Within r2SCAN+SOC, p-type conduction in BaTaSbO6 (P-31c) is found to have a S (900 K, doping 1e+18 cm⁻³) of 827 uV/K, a S (900 K, doping 1e+19 cm⁻³) of 629 uV/K, a S (900 K, doping 1e+20 cm⁻³) of 431 uV/K and a S (900 K, doping 1e+21 cm⁻³) of 239 uV/K.

Within HSE06+SOC, p-type conduction in Sr3P6O6N8 (P-3) is found to have a S (300 K, doping 1e+18 cm⁻³) of 608 uV/K, a S (300 K, doping 1e+19 cm⁻³) of 409 uV/K, a S (300 K, doping 1e+20 cm⁻³) of 212 uV/K and a S (300 K, doping 1e+21 cm⁻³) of 44 uV/K.

Within r²SCAN, Ru2SnP (Pmmn) is found to have a Fermi-level DOS including spin-orbit effects of 0.51 per eV per atom.

Within r2SCAN+U, Li4FeNbTe2O12 (P1) is found to have an iron 3d occupation number per atom of 5.6, a centroid of the occupied Fe 3d PDOS (E_VBM = 0) of -5.43 eV, a niobium 4d occupation number per atom of 2.5, a centroid of the occupied Nb 4d PDOS (E_VBM = 0) of -4.12 eV, a tellurium 5s occupation number per atom of 0.7 and a centroid of the occupied Te 5s PDOS (E_VBM = 0) of -9.59 eV.